r2SCAN predicts that Mg2AgAuGa (space group P21/m) has a hull distance of 41 meV/atom, an atomization energy per atom of 2.82 eV atom⁻¹, a density of states at the Fermi level of 0.28 per eV per atom, a γ_bare of 3.25 mJ/(mol K²), a ρ_calc of 7.71 g/cc and a heat of formation with spin-orbit effects included of -0.326 eV atom⁻¹. r2SCAN+rVV10 predicts that SrBiAs (strontium bismuth arsenide) (space group Cmcm) has a hull distance of 43 meV/atom, an atomization energy per atom of 3.34 eV atom⁻¹, a density of states at the Fermi level of 0.41 per eV per atom, a γ_bare of 2.91 mJ/(mol K²), a ρ_calc of 6.85 g/cc and a heat of formation with spin-orbit effects included of -0.825 eV atom⁻¹.